Q: What does r2SCAN+rVV10 give for Im-3m Cs(100) on P42/mnm V8N(100)?
A: The interface separation energy is 1.13 J/m², the smallest cross-interface atomic separation is 3.40 Å and the work function difference (Cs minus V<sub>8</sub>N) is -2.82 eV.

Q: What does r2SCAN+rVV10 give for tetragonal MoB(001) deposited on monoclinic Ni<sub>3</sub>Sn<sub>4</sub>(001)?
A: The interface separation energy is 2.73 J/m², the smallest cross-interface atomic separation is 2.00 Å and the work function difference (MoB minus Ni<sub>3</sub>Sn<sub>4</sub>) is 0.29 eV.

Task: estimate the r2SCAN+rVV10 result for cubic CdTe(100) deposited on monoclinic Ag<sub>2</sub>SiS<sub>3</sub>(001).
Answer: interface separation energy 0.758 J/m², smallest cross-interface atomic separation 2.68 Å and interface dipole 0.162 eV

Q: What does r2SCAN+rVV10 give for Fm-3m ThN(100) on I-42d AgAlTe2(110) (remark: this method failed a lab check: work of separation)?
A: The interface separation energy is 1.23 J/m².

Task: estimate the r2SCAN+rVV10 result for AlB2-type YbSi<sub>2</sub>(11-20) deposited on trigonal La<sub>2</sub>O<sub>2</sub>S(0001) (remark: this method failed a lab check: work of separation).
Answer: interface separation energy 1.27 J/m²

Q: What does r2SCAN+rVV10 give for cubic GaSb(110) deposited on orthorhombic GeSe(001)?
A: The interface separation energy is 0.384 J/m², the smallest cross-interface atomic separation is 2.49 Å and the interface dipole is -0.0790 eV.

Task: estimate the r2SCAN+rVV10 result for P21/c La2SiO5(10-1) on P63/mmc GaS(0001).
Answer: interface separation energy 0.32 J/m², smallest cross-interface atomic separation 2.93 Å and interface dipole 0.13 eV

Task: estimate the r2SCAN+rVV10 result for Fddd TiSi2(111) on Pmmn Ag3Sn(100).
Answer: interface separation energy 1.38 J/m², smallest cross-interface atomic separation 2.44 Å and work function difference (TiSi<sub>2</sub> minus Ag<sub>3</sub>Sn) -0.05 eV

Q: What does r2SCAN+rVV10 give for cubic SrO(100) deposited on trigonal Mg<sub>3</sub>Nb<sub>6</sub>O<sub>11</sub>(11-20)?
A: The interface separation energy is 1.56 J/m², the smallest cross-interface atomic separation is 2.03 Å and the interface dipole is -2.08 eV.

Q: What does r2SCAN+rVV10 give for monoclinic LaNbO<sub>4</sub>(22-1) deposited on rhombohedral InSe(0001)?
A: The interface separation energy is 0.422 J/m², the smallest cross-interface atomic separation is 2.28 Å and the interface dipole is -0.196 eV.

Task: estimate the r2SCAN+rVV10 result for Pm-3m NiAl(110) on P-62m CaP(10-10) (remark: this method failed a lab check: work of separation).
Answer: interface separation energy 1.71 J/m²

Task: estimate the r2SCAN+rVV10 result for P-6m2 LiPd(10-11) on Cmce KO(110), fit 3 (remark: this method failed a lab check: work of separation).
Answer: interface separation energy 0.809 J/m²

Q: What does r2SCAN+rVV10 give for Os(0001) on O-terminated delafossite-structured PtCoO<sub>2</sub>(0001)?
A: The work of interfacial separation per unit area is 3.50 J/m², the adhesion work (no more than twice the surface energy of the metal) is 3.50 J/m², the Young–Dupré contact angle is 92 deg and the equilibrium interface separation d<sub>eq</sub> is 2.03 Å.

Q: What does r2SCAN+rVV10 give for 3C-Ag(111) deposited on trigonal V<sub>6</sub>C<sub>5</sub>(0001)?
A: The interface separation energy is 2.93 J/m², the smallest cross-interface atomic separation is 2.21 Å and the work function difference (Ag minus V<sub>6</sub>C<sub>5</sub>) is -1.02 eV.

Q: What does r2SCAN+rVV10 give for hexagonal Tc(0001) deposited on monoclinic Al<sub>2</sub>Ge<sub>2</sub>O<sub>7</sub>(11-1) (remark: this method failed a lab check: work of separation)?
A: The interface separation energy is 1.13 J/m².

Q: What does r2SCAN+rVV10 give for Sn(100) on M′-fergusonite-structured YTaO<sub>4</sub>(−111) (remark: this method failed a lab check: a work of adhesion's change between two substrates)?
A: The work of interfacial separation per unit area is 0.41 J/m², the adhesion work (no more than twice the surface energy of the metal) is 0.41 J/m² and the Young–Dupré contact angle is 108 deg.

Q: What does r2SCAN+rVV10 give for cubic Gd<sub>3</sub>Ga<sub>5</sub>O<sub>12</sub>(110) deposited on cubic GaSb(110)?
A: The interface separation energy is 1.21 J/m², the smallest cross-interface atomic separation is 1.80 Å and the interface dipole is -0.96 eV.

Q: What does r2SCAN+rVV10 give for Cu(111) on Ta-terminated ε-Fe2N-structured Ta<sub>2</sub>N(10−11)?
A: The work of interfacial separation per unit area is 3.81 J/m², the adhesion work (no more than twice the surface energy of the metal) is 3.71 J/m², the Young–Dupré contact angle is 0 deg and the equilibrium interface separation d<sub>eq</sub> is 1.70 Å.

Task: estimate the r2SCAN+rVV10 result for body-centered cubic Ta(100) deposited on cubic PrH<sub>2</sub>(111).
Answer: interface separation energy 2.26 J/m², smallest cross-interface atomic separation 1.94 Å and work function difference (Ta minus PrH<sub>2</sub>) 0.99 eV

Task: estimate the r2SCAN+rVV10 result for Ni(111) on N-terminated TaN(11−21) (ε-TaN type).
Answer: work of interfacial separation per unit area 3.18 J/m², adhesion work (no more than twice the surface energy of the metal) 3.18 J/m², Young–Dupré contact angle 73.2 deg and equilibrium interface separation d<sub>eq</sub> 1.06 Å

Q: What does r2SCAN+rVV10 give for Fm-3m MgO(100) on R-3m RbHoSe2(0001)?
A: The interface separation energy is 0.158 J/m², the smallest cross-interface atomic separation is 3.59 Å and the interface dipole is 0.214 eV.

Task: estimate the r2SCAN+rVV10 result for tetragonal Sn(110) deposited on A15 W(110).
Answer: interface separation energy 3.42 J/m², smallest cross-interface atomic separation 2.71 Å and work function difference (Sn minus W) 0.422 eV

Q: What does r2SCAN+rVV10 give for Li(110) on Sc-terminated aluminium diboride-structured ScB<sub>2</sub>(0001)?
A: The work of interfacial separation per unit area is 1.62 J/m², the adhesion work (no more than twice the surface energy of the metal) is 1.10 J/m², the Young–Dupré contact angle is 0 deg and the equilibrium interface separation d<sub>eq</sub> is 2.81 Å.

Task: estimate the r2SCAN+rVV10 result for hexagonal Ta<sub>2</sub>GaC(0001) deposited on tetragonal Sn(110).
Answer: interface separation energy 3.09 J/m², smallest cross-interface atomic separation 2.85 Å and work function difference (Ta<sub>2</sub>GaC minus Sn) 0.48 eV

Task: estimate the r2SCAN+rVV10 result for Fm-3m KBr(110) on Fm-3m PbTe(110), fit 3.
Answer: interface separation energy 0.621 J/m², smallest cross-interface atomic separation 3.38 Å and interface dipole -0.998 eV

Task: estimate the r2SCAN+rVV10 result for tetragonal Pt<sub>2</sub>Si(100) deposited on orthorhombic RuGa<sub>2</sub>(111) (remark: this method failed a lab check: work of separation).
Answer: interface separation energy 2.93 J/m²

Q: What does r2SCAN+rVV10 give for P4mm BaTiO3(100) on Pm-3m SrTiO3(100)?
A: The interface separation energy is 2.75 J/m² and the smallest cross-interface atomic separation is 2.02 Å.

Task: estimate the r2SCAN+rVV10 result for cubic SrF<sub>2</sub>(111) deposited on trigonal La<sub>2</sub>O<sub>2</sub>Se(0001), lattice match 2.
Answer: interface separation energy 0.642 J/m², smallest cross-interface atomic separation 2.42 Å and interface dipole -0.221 eV

Q: What does r2SCAN+rVV10 give for tetragonal Pt<sub>2</sub>Si(101) deposited on rhombohedral Ti<sub>5</sub>Al<sub>2</sub>C<sub>3</sub>(0001)?
A: The interface separation energy is 4.32 J/m², the smallest cross-interface atomic separation is 2.46 Å and the work function difference (Pt<sub>2</sub>Si minus Ti<sub>5</sub>Al<sub>2</sub>C<sub>3</sub>) is 0.23 eV.

Q: What does r2SCAN+rVV10 give for rhombohedral Sb<sub>2</sub>Te<sub>2</sub>Se(0001) deposited on HfO<sub>2</sub>(010) (Pbca)?
A: The interface separation energy is 0.410 J/m², the smallest cross-interface atomic separation is 2.90 Å and the interface dipole is -0.620 eV.

Q: What does r2SCAN+rVV10 give for D03 Fe<sub>3</sub>Si(111) deposited on rhombohedral RbTmS<sub>2</sub>(0001) (remark: this method failed a lab check: work of separation)?
A: The interface separation energy is 0.422 J/m².

Q: What does r2SCAN+rVV10 give for antiferroelectric PbZrO<sub>3</sub>(001) deposited on defect chalcopyrite ZnAl<sub>2</sub>Te<sub>4</sub>(100)?
A: The interface separation energy is 0.265 J/m², the smallest cross-interface atomic separation is 2.83 Å and the interface dipole is 0.0700 eV.